First-principles data

* CaPbP$_2$O$_8$ in C2/c: MACE-MPA-0+D3(BJ) (machine-learned potential) volume of the conventional unit cell (Z = 4) 645.8 Å³
* YAuSn intermetallic in P6$_3$mc: DFT-PBEsol volume of the conventional unit cell (Z = 2) 136.8 Å³, volume per atom 22.80 Å³
* Nb$_6$Ta$_5$Ti intermetallic in Immm: DFT-PBEsol volume of the conventional unit cell (Z = 2) 419.2 Å³, volume per atom 17.47 Å³
* Sr$_3$BaHF$_7$ in Amm2: SevenNet-0 (machine-learned potential) volume of the conventional unit cell (24 atoms) 424.5 Å³
* vanadium manganese phosphide (VMn$_3$P$_4$) in Pm: DFT-r2SCAN volume of the conventional unit cell (8 atoms) 106.6 Å³
* rubidium thallium indium oxide (Rb$_3$Tl$_2$InO$_6$) in C2/m: MACE-MPA-0 (machine-learned potential) volume of the conventional unit cell (24 atoms) 408.9 Å³
* manganese germanide (MnGe) in P6/mmm: DFT-HSE06 (remark: doubtful) volume of the conventional unit cell (6 atoms) 111.8 Å³
* Fe$_4$CuAl$_5$ intermetallic in P4/mmm: DFT-r2SCAN volume of the conventional unit cell 123.8 Å³, number of atoms in the cell 10
* LiAgTa2O6 in R3: r2SCAN+D3(BJ)-ATM volume of the conventional unit cell (hexagonal axes) 343.5 Å³, number of atoms in the cell 30
* CaRh6P4 in P-6m2: DFT-r2SCAN volume of the conventional unit cell 155.0 Å³, number of atoms in the cell 11, volume per atom 14.09 Å³
* magnesium nickel oxide (MgNi$_2$O$_4$) in Fd-3m: DFT-PBEsol volume of the conventional unit cell (Z = 8) 549.0 Å³
* chalcopyrite MgSiN$_2$: PET-OMat-S+D3(BJ) (machine-learned potential) volume of the conventional unit cell 168.6 Å³, number of formula units Z 4
* vanadium cobalt silicide (V$_2$CoSi) in Ama2: DFT-r2SCAN volume of the conventional unit cell (16 atoms) 190.9 Å³
* palladium indium arsenide (Pd$_4$InAs) in Pmc2$_1$: DFT-r2SCAN volume of the conventional unit cell 194.5 Å³, number of formula units Z 2, volume per atom 16.21 Å³
* cubic perovskite PbSnO3 in Pm-3m: LAK volume of the conventional unit cell 68.83 Å³, number of formula units Z 1
* CsCl-type CsAu: DFT-PBE volume of the conventional unit cell 83.64 Å³, number of atoms in the cell 2, volume per atom 41.82 Å³
* CuPt-ordered Ga$_2$PAs in R3m: DFT-PBE volume of the conventional unit cell (hexagonal axes) 267.0 Å³, number of atoms in the cell 12
* demicheleite-(Cl) (BiSCl) in Pnma: DFT-HSE06 (remark: it relaxed far from the starting structure) volume of the conventional unit cell (Z = 4) 346.6 Å³
* Y2Co5As2 in P4/mmm: DFT-r2SCAN (remark: doubtful) volume of the conventional unit cell (9 atoms) 138.7 Å³
* double perovskite La$_2$ZnPtO$_6$: DFT-r2SCAN volume of the conventional unit cell (Z = 2) 252.6 Å³
* aluminum tin oxide (AlSnO$_3$) in P-31m: MS-B86bl volume of the conventional unit cell (10 atoms) 141.8 Å³
* Ni$_3$In$_2$Bi intermetallic in P6/mmm: SevenNet-0 (machine-learned potential) volume of the conventional unit cell 108.9 Å³, number of formula units Z 1
* Be$_3$Cd$_3$SeTe$_5$ in P3m1: DFT-HSE06 volume of the conventional unit cell 329.8 Å³, number of atoms in the cell 12
* HfZrIr2W2 in Imm2: MS-B86bl volume of the conventional unit cell 207.2 Å³, number of formula units Z 2, volume per atom 17.27 Å³
* hexagonal close-packed Al: PET-OMat-S (machine-learned potential) volume of the conventional unit cell 33.03 Å³, number of atoms in the cell 2
* zirconium silver germanide (ZrAgGe$_2$) in P4/nmm: HSE03 volume of the conventional unit cell 144.3 Å³, number of formula units Z 2
* CaAu2S2 in I41/amd: DFT-HSE06 volume of the conventional unit cell (20 atoms) 454.6 Å³, volume per atom 22.73 Å³
* chalcopyrite CuGaSe$_2$: PET-OMAD-S (machine-learned potential) volume of the conventional unit cell 343.8 Å³, number of atoms in the cell 16
* hollandite KV$_4$O$_8$: DFT-r2SCAN volume of the conventional unit cell 287.6 Å³, number of formula units Z 2, volume per atom 11.06 Å³
* Mg$_2$SO in P4/mmm: r2SCAN+rVV10 volume of the conventional unit cell 54.65 Å³, number of formula units Z 1
* ruthenium cobalt silicide (RuCoSi$_4$) in R-3m: DFT-PBEsol volume of the conventional unit cell (hexagonal axes) 245.0 Å³, number of atoms in the cell 18
* In$_2$Al$_2$N$_3$Sb in Cm: BEEF-vdW volume of the conventional unit cell 286.2 Å³, number of formula units Z 2